DFT results

orthorhombic HgMg3Te4 (Amm2) by r2SCAN => conventional cell volume 547.1 Å³, number of atoms in the cell 16, volume per atom 34.19 Å³
CuAu-ordered AgInSe2 (P-4m2) by PET-MAD-S 1.6 (machine-learned potential) => conventional cell volume 111.7 Å³, number of atoms in the cell 4
monoclinic InGaN2 (Cm) by PBEsol => conventional cell volume 318.5 Å³, number of formula units Z 6
tetragonal Li2SrGe2 (I4/mmm) by r2SCAN => conventional cell volume 218.6 Å³, number of formula units Z 2
orthorhombic LaNi4Cu2Al6 (Immm) by PBE => conventional cell volume 376.5 Å³, number of atoms in the cell 26
monoclinic SbSe2 (C2/m) by optB86b-vdW => conventional cell volume (24 atoms) 649.0 Å³, volume per atom 27.04 Å³
IrPt4NiSi4 (Pm) by PET-OMat-S (machine-learned potential) => conventional cell volume (Z = 1) 145.6 Å³, volume per atom 14.56 Å³
hexagonal Y2Zn2Te (P-6m2) by LDA => conventional cell volume 113.9 Å³, number of formula units Z 1
rhombohedral InAl3Sb4 (R3m) by r2SCAN => conventional cell volume (hexagonal axes) 739.7 Å³, number of atoms in the cell 24
sudovikovite (platinum diselenide) by rev-vdW-DF2 => conventional cell volume 61.72 Å³, number of atoms in the cell 3, volume per atom 20.57 Å³
Na2CdGe2S6 (Cc) by rVV10 => conventional cell volume 1074 Å³, number of atoms in the cell 44, volume per atom 24.40 Å³
orthorhombic barium triselenide (Cmcm) by PBEsol => conventional cell volume (Z = 4) 513.6 Å³